Computed values

Calculations on MgMnF6 [#225] (spins up-up-down-down) with HSE06 (remark: doubtful: the k-mesh, or the interpolation on it, may be too coarse) yield an energy difference ΔE with respect to the FM-initialised solution of -2.456 meV per Mn atom.